Calculated properties

orthorhombic Ru1 Ta1 in Cmcm, #63; DFT-HSE06; conventional cell volume: 127.7 Å³; number of atoms in the cell: 8
rhombohedral Ba2BiSbO6; DFT-HSE06; conventional cell volume (hexagonal axes, 30 atoms): 468.6 Å³
rhombohedral Ge3 S2 Se3 Sn2 in R3m, #160; DFT-HSE06; cell volume (hexagonal axes): 724.3 Å³; number of formula units Z: 3; volume per atom: 24.14 Å³
monoclinic O6 U1 Zr2 in C2/m, #12; DFT-r2SCAN; unit cell volume (18 atoms): 257.4 Å³
tetragonal Ge1 Mg2 Sb4 Si1 in I-4, #82; AM05; cell volume (16 atoms): 493.5 Å³
rhombohedral Si2 Ta1 Ti1 in R-3m, #166; DFT (LDA); volume of the conventional unit cell (hexagonal axes): 191.3 Å³; number of atoms in the cell: 12; volume per atom: 15.94 Å³
monoclinic Bi1 Co3 O8 in P21, #4; r²SCAN+U; cell volume (Z = 4): 559.2 Å³
trigonal C2 Nb1 Ta2 V1 in P3m1, #156; DFT-PBE; cell volume V (Z = 2): 159.9 Å³; volume per atom: 13.32 Å³
orthorhombic Cu2 Sc1 Si2 in Fmmm, #69; DFT-r2SCAN; volume of the unit cell: 290.0 Å³; number of formula units Z: 4
rhombohedral bismuth monotelluride (BiTe) in R3m, #160; r²SCAN+rVV10; unit cell volume (hexagonal axes): 1035 Å³; number of formula units Z: 15
trigonal La1 Mg1 P2 Pt2 in P-3m1, #164; HSEsol; volume of the unit cell (Z = 1): 109.4 Å³
tetragonal thallium indium diselenide in I4/mcm, #140; DFT-PBEsol; conventional cell volume (16 atoms): 434.8 Å³
Aurivillius-phase strontium bismuth niobate in Cmc21, #36; HSE06+D3; cell volume: 743.7 Å³; number of atoms in the cell: 56
cubic Fe1 Ni1 Ti1 Zn1 in F-43m, #216; WC; cell volume V: 190.0 Å³; number of formula units Z: 4
tetragonal Ag1 Al1 Sn1 Te4 in I-4, #82; r²SCAN+D3(BJ)-ATM+SOC; unit cell volume: 465.4 Å³; number of atoms in the cell: 14; volume per atom: 33.25 Å³
orthorhombic Co2 Ir4 Ru3 in Immm, #71; PET-OMat-S (machine-learned potential); cell volume: 241.6 Å³; number of formula units Z: 2; volume per atom: 13.42 Å³